- Sc3CoRh2Pt6 (space group C2/m): PBEsol unit cell volume 357.9 Å³, number of atoms in the cell 24
- SrLu$_{2}$Al$_{2}$O$_{7}$ (space group I4/mmm): PBE0 unit cell volume 259.9 Å³, number of atoms in the cell 24
- titanium dioxide (space group Cmcm): r²SCAN+U unit cell volume (Z = 8) 403.9 Å³, volume per atom 16.83 Å³
- Li5VOF5 (space group P4/mmm): r²SCAN+U unit cell volume 103.8 Å³, number of formula units Z 1
- Mn$_{2}$Fe$_{5}$Co (space group P3m1): r2SCAN unit cell volume (Z = 1) 79.89 Å³
- CsGaTe$_{3}$ (space group P2$_{1}$/c): r²SCAN+rVV10 unit cell volume (Z = 4) 783.2 Å³
- half-Heusler MnPtSn: r2SCAN unit cell volume 239.0 Å³, number of formula units Z 4
- Ca2TiO4 (space group P4122): HSE06 unit cell volume (28 atoms) 379.4 Å³
- diamond-cubic Ge (space group Fd-3m): PBE unit cell volume (8 atoms) 193.3 Å³
- Ag$_{2}$S$_{2}$O$_{5}$ (space group C2): r²SCAN+rVV10 unit cell volume (Z = 4) 515.2 Å³
- Rh$_{2}$VSn (space group I4/mmm): r²SCAN+D3 unit cell volume 119.9 Å³, number of formula units Z 2, volume per atom 14.99 Å³
- Ni12AlSn3 (space group P4/mmm): r2SCAN unit cell volume (16 atoms) 194.6 Å³
- Ga$_{8}$Ge (space group Fmmm): r2SCAN unit cell volume 653.0 Å³, number of formula units Z 4
- RuNiGe$_{2}$ (space group Pmn2$_{1}$): r2SCAN unit cell volume (8 atoms) 112.8 Å³
- ZnBeO2 (space group I-42d): r²SCANh unit cell volume 142.4 Å³, number of formula units Z 4, volume per atom 8.900 Å³
- CsCuAu$_{2}$S$_{2}$ (space group C2/m): r²SCAN+rVV10 unit cell volume 325.6 Å³, number of formula units Z 2, volume per atom 27.13 Å³
- protactinium (space group I4/mmm): PET-OMat-S (machine-learned potential) unit cell volume (2 atoms) 49.46 Å³
- cobalt phosphosulfide (space group Pmn2$_{1}$): MS-PBEl unit cell volume 80.75 Å³, number of formula units Z 2, volume per atom 13.46 Å³
- Hf2TiNbN4 (space group R-3m): r2SCAN unit cell volume (hexagonal axes) 261.8 Å³, number of atoms in the cell 24
- Na$_{2}$Al$_{2}$As$_{3}$ (space group P2$_{1}$/c): r2SCAN unit cell volume (Z = 8) 1273 Å³
- CdInAlO4 (space group R3m): MACE-MPA-0 (machine-learned potential) unit cell volume (hexagonal axes) 266.4 Å³, number of formula units Z 3, volume per atom 12.69 Å³
- Ta3Ti (space group Cmmm): EAM (force field) unit cell volume (8 atoms) 143.9 Å³, volume per atom 17.98 Å³
- Mg$_{2}$Pb$_{2}$S$_{3}$Se (space group R3m): r²SCAN+rVV10 unit cell volume (hexagonal axes) 685.0 Å³, number of atoms in the cell 24, volume per atom 28.54 Å³
- Na$_{6}$BeS$_{4}$ (space group P6$_{3}$mc): r2SCAN unit cell volume 442.9 Å³, number of atoms in the cell 22
- P4O7S (space group P-1): r²SCAN+rVV10 unit cell volume (Z = 2) 361.0 Å³, volume per atom 15.04 Å³
- AgAuI$_{4}$ (space group C2/m): rev-vdW-DF2 unit cell volume 453.0 Å³, number of atoms in the cell 12
- MoW$_{6}$ (space group C2/m): MACE-MPA-0 (machine-learned potential) unit cell volume (14 atoms) 223.5 Å³
- Li2YLuS4 (space group I-4m2): MS0 unit cell volume 318.7 Å³, number of atoms in the cell 16, volume per atom 19.92 Å³
- Hf$_{3}$S$_{3}$Se$_{2}$Te (space group R3): HSE06+D3 unit cell volume (hexagonal axes, 27 atoms) 681.0 Å³
- NiCuGa (space group Amm2): AM05 unit cell volume (Z = 4) 166.0 Å³
- La6Ag3Au (space group Amm2): PBEsol unit cell volume (20 atoms) 546.4 Å³
- Dy$_{3}$NpO$_{8}$ (space group I4/mmm): r2SCAN unit cell volume (Z = 2) 294.7 Å³